First-principles data

Q: What does r²SCAN+rVV10 give for Cs3(P2O2F10)(PF6) (space group P-1)?
A: The volume of the conventional unit cell (24 atoms) is 361.4 Å³ and the volume per atom is 15.06 Å³.

Task: estimate the vdW-DF3-opt2 result for BiCa (space group P6_3/mmc, #194).
Answer: volume of the conventional unit cell (4 atoms) 136.0 Å³ and volume per atom 33.99 Å³

Q: What does r²SCAN+U give for V2SiO6 (space group Pnma)?
A: The volume of the conventional unit cell (36 atoms) is 379.1 Å³ and the volume per atom is 10.53 Å³.

Task: estimate the PW91 result for ZnCuBe4 (space group F-43m, #216).
Answer: volume of the conventional unit cell 227.9 Å³, number of formula units Z 4 and volume per atom 9.495 Å³

Q: What does r2SCAN give for InAu4Gd (space group F-43m, #216)?
A: The volume of the conventional unit cell is 488.6 Å³ and the number of formula units Z is 4.

Q: What does r2SCAN give for ScBS2O (space group Cc)?
A: The volume of the conventional unit cell (Z = 4) is 297.1 Å³.

Q: What does PBEsol give for Al3In3P4As2 (space group Cm, #8)?
A: The volume of the conventional unit cell is 566.5 Å³ and the number of atoms in the cell is 24.

Task: estimate the r²SCAN+rVV10 result for TaAgCl7 (space group P-1, #2).
Answer: volume of the conventional unit cell 471.8 Å³ and number of formula units Z 2

Q: What does r2SCAN give for Be4KAs3 (space group P4/mmm, #123)?
A: The volume of the conventional unit cell is 139.5 Å³ and the number of atoms in the cell is 8.

Q: What does PET-MAD-S 1.6 (machine-learned potential) give for B2NP (space group I-42d, #122)?
A: The volume of the conventional unit cell is 137.9 Å³ and the number of formula units Z is 4.

Q: What does r2SCAN give for BSb (space group P6_3mc, #186)?
A: The volume of the conventional unit cell is 72.12 Å³, the number of atoms in the cell is 4 and the volume per atom is 18.03 Å³.

Q: What does SevenNet-0 (machine-learned potential) give for RuRh3 (space group P63/mmc)?
A: The volume of the conventional unit cell is 113.5 Å³, the number of formula units Z is 2 and the volume per atom is 14.19 Å³.